Simulation summary

When Zr₄MgSc₅ (P4/mmm, #123) is calculated with r2SCAN, the net moment is 0.00 μB per atom.
We ran r2SCAN on BeCO₃ (R3̄c, #167) and found that its shear modulus is 69 GPa and its Young's modulus is 182 GPa.
When Cr₂VTi₃N₂ (P3̄m1, #164) is calculated with PBEsol, the volume is 11.5 Å³ per atom.
We ran r2SCAN on TlAlO3 (P63/mmc) and found that its volume is 11.6 Å³ per atom.